Simulation summary

Ag2Ni(BO3)2 (C2/m, no. 12) by r2SCAN+U shifted to the HSE06 gap => refractive index at long wavelengths 2.77, electronic permittivity 7.65, refractive index at 589 nm 2.59, birefringence at long wavelengths 1.497, birefringence at 589 nm 1.488, onset of direct absorption at 1 per μm 1.43 eV